Computed values

Calculations on cubic F6 Na1 Tl3 (space group Fm-3m) with r2SCAN yield a volume of the unit cell of 675.2 Å³ and a number of atoms in the cell of 40. Calculations on Cs2Rh2NiS4 (space group Fmmm) with PBEsol yield a volume of the unit cell (36 atoms) of 884.1 Å³. With GFN1-xTB (tight binding), we obtain for trigonal Al1 Ga4 In1 N6 (space group P3m1) a volume of the unit cell (12 atoms) of 161.7 Å³. With SevenNet-0+D3(BJ) (machine-learned potential), we obtain for rhombohedral Al4 Ga1 P3 Sb2 (space group R3m) a volume of the unit cell (hexagonal axes) of 696.3 Å³ and a number of formula units Z of 3. With r2SCAN+rVV10, we obtain for monoclinic Cd1 In1 Na1 S4 Sr1 (space group P2/m) a volume of the unit cell of 177.3 Å³ and a number of atoms in the cell of 8. Calculations on orthorhombic Co2 Cu4 Pt1 (space group Imm2) with PBEsol yield a volume of the unit cell (14 atoms) of 164.3 Å³. Calculations on trigonal Cu2 In1 La1 O4 (space group P-3m1) with r2SCAN+D3(BJ)-ATM yield a volume of the unit cell (8 atoms) of 127.2 Å³. With HSE06, we obtain for rhombohedral Ba1 S2 Sr1 (space group R-3m) a volume of the unit cell (hexagonal axes) of 361.2 Å³ and a number of formula units Z of 3. Calculations on KNi2SbTe2 (space group P63/mmc) with r2SCAN yield a volume of the unit cell (Z = 2) of 283.0 Å³. With r2SCAN, we obtain for hexagonal Ag1 O1 Rb3 (space group P63/mmc) a volume of the unit cell (Z = 2) of 365.9 Å³ and a volume per atom of 36.59 Å³. Calculations on BaHfSe2 (space group R3m) with PBEsol yield a volume of the unit cell (hexagonal axes) of 405.7 Å³, a number of formula units Z of 3 and a volume per atom of 33.81 Å³. Calculations on InGaN2 (space group R3m) with r2SCAN yield a volume of the unit cell (hexagonal axes) of 322.9 Å³ and a number of atoms in the cell of 24.